Simulation summary

Within r2SCAN+rVV10 with HSE06 band edges, N on S's site in ScInS3 (Cmc21) (site 4a at 0 0.39 0.68) (remark: further charges may be stable) is found to have a number of singly occupied orbitals in the 0 charge state of 1 and a number of singly occupied orbitals in the -1 charge state of 0.00.
As on S's site in KPt2S3 (R-3m) was studied in r2SCAN with HSE06 band edges, where its number of singly occupied orbitals in the +1 charge state equals 0.00, its number of singly occupied orbitals in the 0 charge state equals 1 and its number of singly occupied orbitals in the -1 charge state equals 0.00.
An In-site vacancy (V_In) in ClInS4Sb2 (C2/m) was studied in r2SCAN+rVV10 with HSE06 band edges (remark: further charges may be stable), where its number of singly occupied orbitals in the +3 charge state equals 0.00, its number of singly occupied orbitals in the +2 charge state equals 1, its number of singly occupied orbitals in the +1 charge state equals 0.00 and its number of singly occupied orbitals in the -3 charge state equals 0.00.
Within r2SCAN with HSE06 band edges, Sn on Si's site in Si2ON2 (Cmc21) is found to have a number of singly occupied orbitals in the +1 charge state of 1, a number of singly occupied orbitals in the 0 charge state of 0.00 and a number of singly occupied orbitals in the -2 charge state of 0.00.